rhombohedral ZrGe4SiN8 in R3m by DFT (PBEsol) -> unit cell volume (hexagonal axes) 435.9 Å³, number of formula units Z 3
orthorhombic Ta2HfB4 in Immm by DFT (r2SCAN) -> conventional cell volume (Z = 2) 148.8 Å³
tetragonal ZnSc2Ta3 in P4/mmm by hybrid DFT (HSE06) -> volume of the unit cell (Z = 1) 113.6 Å³
stannite-type copper cadmium tin sulphide by PET-OMAD-S (machine-learned potential) -> conventional cell volume 331.0 Å³, number of atoms in the cell 16
ZrTaPd8 in Cmmm by DFT (LDA) -> unit-cell volume 299.7 Å³, number of formula units Z 2
hexagonal HgBaO2 in P63/mmc by HSEsol -> unit cell volume 178.6 Å³, number of atoms in the cell 8
Ba6MgZnS8 in R32 by HISS+SOC -> volume of the unit cell (hexagonal axes) 1407 Å³, number of formula units Z 3
cubic CrMoV2 in F-43m by HSE12s -> volume of the unit cell (Z = 4) 207.3 Å³
Sr2DyRuO6 in C2/m by r2SCAN+rVV10 -> volume of the conventional unit cell 271.8 Å³, number of formula units Z 2
tetragonal RhCr2O6 in P42/mnm by DFT (r2SCAN) -> unit cell volume 175.3 Å³, number of formula units Z 2, volume per atom 9.740 Å³
hexagonal Bi3Mn4Sb in P-6m2 by DFT (r2SCAN) -> unit cell volume (8 atoms) 189.5 Å³, volume per atom 23.69 Å³
rhombohedral ordered Ba3Mg0.5Zn0.5Se4 in R32 by DFT (PBEsol) -> cell volume (hexagonal axes, 48 atoms) 1520 Å³
KLiNbCl6 in F-43m by SevenNet-l3i5 (machine-learned potential) -> conventional cell volume 989.9 Å³, number of atoms in the cell 36, volume per atom 27.50 Å³
monoclinic Fe2PbNaF9 in C2/c by PBE+U -> cell volume 721.8 Å³, number of formula units Z 4
trigonal HfScN2 in P-3m1 by DFT (r2SCAN) -> volume of the conventional unit cell 47.64 Å³, number of formula units Z 1
AlB2P3 in P3m1 by hybrid DFT (HSE06) -> volume of the unit cell (Z = 1) 85.92 Å³
orthorhombic Cu2CsI3 in Cmcm by DFT (r2SCAN) -> unit cell volume 857.3 Å³, number of formula units Z 4
Cu2Ag2SnSb in P4mm by HISS+SOC -> unit cell volume 110.2 Å³, number of atoms in the cell 6
Na3As-type trilithium phosphide by DFT (PBEsol) -> cell volume (Z = 2) 114.8 Å³
trigonal CuMgS2 in P3m1 by PET-MAD-S 1.6 (machine-learned potential) -> conventional cell volume 80.15 Å³, number of formula units Z 1
hexagonal PtMgTm in P-62m by DFT (r2SCAN) -> unit cell volume 184.0 Å³, number of atoms in the cell 9
hexagonal cadmium monosulfide by hybrid DFT (HSE06) -> cell volume (Z = 2) 102.1 Å³
diamond cubic Si in Fd-3m by DFT (LDA) -> volume of the conventional unit cell (8 atoms) 159.5 Å³, volume per atom 19.94 Å³
tetragonal IrCo5Nb2 in I4/mmm by hybrid DFT (HSE06) -> volume of the unit cell (16 atoms) 194.5 Å³, volume per atom 12.16 Å³